DFT results

Formula  Symmetry  Method  Result
orthorhombic SnNa<sub>2</sub>Cl<sub>4</sub>  Fmm2  r2SCAN+rVV10  conventional cell volume 728.0 Å³; number of atoms in the cell 28
trigonal YLi<sub>2</sub>NaP<sub>2</sub>  P-3m1  r²SCAN  cell volume V (Z = 1) 105.8 Å³
monoclinic FeSeO  P2<sub>1</sub>/c  PBEsol  conventional cell volume 139.6 Å³; number of formula units Z 4; volume per atom 11.63 Å³
monoclinic Sn<sub>2</sub>Ca<sub>3</sub>SrO<sub>8</sub>  Pm  MS0  cell volume V 191.4 Å³; number of atoms in the cell 14; volume per atom 13.67 Å³
hexagonal Ni<sub>3</sub>Li<sub>5</sub>N<sub>3</sub>  P-62m  r²SCAN  conventional cell volume (Z = 1) 125.1 Å³
Ag2HgSnTe2S2  C2  r2SCAN+rVV10  volume of the conventional unit cell 451.0 Å³; number of formula units Z 2
HfZrNbN3  I4mm  PBE  cell volume V 138.8 Å³; number of atoms in the cell 12
half-Heusler PdScSb  F-43m  LDA  conventional cell volume (12 atoms) 241.7 Å³
triclinic K<sub>2</sub>Sb<sub>2</sub>SSe<sub>3</sub>  P1  PBEsol  conventional cell volume (8 atoms) 250.5 Å³
monoclinic niobium diphosphide  C2/m  PBEsol  unit cell volume 187.2 Å³; number of formula units Z 4; volume per atom 15.60 Å³
monoclinic HgZnMgO<sub>3</sub>  P2/m  WC  unit cell volume 143.1 Å³; number of atoms in the cell 12
monoclinic Nb<sub>2</sub>TaNaK<sub>2</sub>O<sub>9</sub>  Pm  PBE  unit-cell volume (Z = 1) 195.9 Å³; volume per atom 13.06 Å³
rhombohedral Os<sub>2</sub>LiK<sub>2</sub>O<sub>6</sub>  R-3  SevenNet-l3i5 (machine-learned potential)  unit cell volume (hexagonal axes) 465.8 Å³; number of formula units Z 3
CsCl-type MgLi  -  r²SCAN  volume of the unit cell 40.26 Å³; number of atoms in the cell 2
Nb4Ru5Cu  C2/m  r²SCAN  unit-cell volume (20 atoms) 305.4 Å³
KBC  P63/mmc  r²SCAN  cell volume (6 atoms) 69.38 Å³
monoclinic WAlAuO<sub>6</sub>  P2/c  r²SCAN  unit-cell volume 230.2 Å³; number of formula units Z 2
tetragonal calcium fluoroberyllate  I4<sub>1</sub>/a  PBEsol  unit cell volume 258.8 Å³; number of atoms in the cell 24
Ba2BiNbO6  C2/m  MACE-MPA-0 (machine-learned potential)  unit-cell volume 328.4 Å³; number of formula units Z 2
tetragonal Sn<sub>4</sub>PdSc<sub>5</sub>  P4/mmm  r²SCAN  cell volume (10 atoms) 217.5 Å³
orthorhombic ZnAg<sub>2</sub>Sr  Pnma  r²SCAN  unit cell volume (Z = 4) 357.6 Å³
tetragonal Mo<sub>2</sub>Nb<sub>2</sub>Ba<sub>3</sub>O<sub>12</sub>  I-42d  PBEsol  cell volume V 2040 Å³; number of atoms in the cell 152
rhombohedral vanadium(III) chloride  R-3  PBE  volume of the unit cell (hexagonal axes) 679.9 Å³; number of formula units Z 6
orthorhombic ZnHg<sub>3</sub>S<sub>2</sub>Se<sub>2</sub>  Pmm2  r²SCAN  unit cell volume 207.9 Å³; number of atoms in the cell 8
hexagonal AuK<sub>4</sub>BO<sub>3</sub>  P-6m2  r2SCAN+rVV10  conventional cell volume 185.7 Å³; number of atoms in the cell 9
β2-ThNa<sub>2</sub>F<sub>6</sub>  -  r²SCAN  volume of the unit cell 117.5 Å³; number of formula units Z 1
tetragonal Ba<sub>4</sub>OF<sub>6</sub>  P4<sub>2</sub>/nmc  r²SCAN  unit cell volume 473.7 Å³; number of formula units Z 2
Mg3Au5  Cmmm  r²SCAN  cell volume V 278.6 Å³; number of atoms in the cell 16; volume per atom 17.41 Å³
monoclinic GaInN<sub>2</sub>  Cm  PBE  unit cell volume 221.3 Å³; number of formula units Z 4; volume per atom 13.83 Å³
cubic Ag<sub>7</sub>Ir  Fm-3m  BEEF-vdW  unit cell volume 570.8 Å³; number of formula units Z 4
AlB2-type Ga<sub>2</sub>Ca  -  r²SCAN  volume of the unit cell 68.46 Å³; number of formula units Z 1
WReS2Se2  Pm  r2SCAN+D3(BJ)  unit-cell volume 229.5 Å³; number of formula units Z 2; volume per atom 19.12 Å³